Q: What does r²SCAN give for AlRhZrO5 [No. 2]?
A: The unit cell volume is 372.5 Å³, the number of formula units Z is 4 and the volume per atom is 11.64 Å³.

Task: estimate the GGA-PBEsol result for CaZrN2 [Imma].
Answer: unit cell volume (Z = 8) 410.1 Å³

Task: estimate the r2SCAN+rVV10 result for Mg5Sn3Si2P10 [No. 82].
Answer: unit cell volume 1850 Å³ and number of formula units Z 4

Q: What does DFT-LDA give for Ni2TlS2 [No. 139]?
A: The unit cell volume is 167.5 Å³ and the number of atoms in the cell is 10.

Q: What does r2SCAN+D3(BJ)-ATM give for C14H4S12 [P-1]?
A: The unit cell volume is 460.3 Å³ and the number of atoms in the cell is 30.

Q: What does Stillinger-Weber (force field) give for sphalerite (ZnS)?
A: The unit cell volume (8 atoms) is 158.0 Å³ and the volume per atom is 19.75 Å³.

Q: What does r2SCAN+rVV10 give for NaSbO2(OH)2 [No. 14]?
A: The unit cell volume (16 atoms) is 159.5 Å³.

Q: What does MACE-MPA-0 (machine-learned potential) give for TiNi6Al [No. 123]?
A: The unit cell volume (Z = 1) is 92.45 Å³.

Task: estimate the r2SCAN+D3(BJ) result for In3GaSe2S2 [No. 156].
Answer: unit cell volume (8 atoms) 214.0 Å³

Q: What does r²SCAN give for CaCeN2 [I41/amd]?
A: The unit cell volume (16 atoms) is 249.9 Å³.

Task: estimate the PET-MAD-S 1.6 (machine-learned potential) result for Sn [No. 206].
Answer: unit cell volume 515.1 Å³, number of atoms in the cell 16 and volume per atom 32.19 Å³

Q: What does GGA-PBE give for PtHg [No. 123]?
A: The unit cell volume (Z = 1) is 36.14 Å³.

Task: estimate the r²SCAN result for Pd13Hg3 [No. 139].
Answer: unit cell volume (Z = 2) 505.9 Å³

Q: What does r²SCAN give for Al6PAs5 [No. 115]?
A: The unit cell volume (Z = 1) is 269.3 Å³ and the volume per atom is 22.45 Å³.

Q: What does MACE-MPA-0 (machine-learned potential) give for GaIn2P2As [No. 8]?
A: The unit cell volume is 614.5 Å³ and the number of atoms in the cell is 24.

Task: estimate the BLYP result for Heusler Pd2TiIn.
Answer: unit cell volume (Z = 4) 282.9 Å³

Task: estimate the SevenNet-0+D3(BJ) (machine-learned potential) result for In2SeS [P-6m2].
Answer: unit cell volume 221.7 Å³ and number of formula units Z 2

Q: What does HSE give for Ra2Pb [No. 62]?
A: The unit cell volume (Z = 4) is 602.6 Å³ and the volume per atom is 50.22 Å³.

Task: estimate the OFR2 result for Al2B2P3Sb [No. 156].
Answer: unit cell volume (Z = 1) 137.1 Å³ and volume per atom 17.14 Å³

Task: estimate the PET-MAD-S 1.6 (machine-learned potential) result for LaPdP [P63/mmc].
Answer: unit cell volume 126.8 Å³ and number of formula units Z 2

Q: What does PBE+D3(BJ) give for CdHgZnTe3 [P3m1]?
A: The unit cell volume (12 atoms) is 396.8 Å³ and the volume per atom is 33.07 Å³.

Q: What does r²SCAN give for δ-TiH2?
A: The unit cell volume (12 atoms) is 85.73 Å³.

Q: What does r2SCAN+rVV10 give for Au2Sn2O3 [P-1]?
A: The unit cell volume (56 atoms) is 823.2 Å³.

Task: estimate the PET-OMAD-S (machine-learned potential) result for In5P2As2Sb [No. 119].
Answer: unit cell volume (20 atoms) 564.7 Å³ and volume per atom 28.23 Å³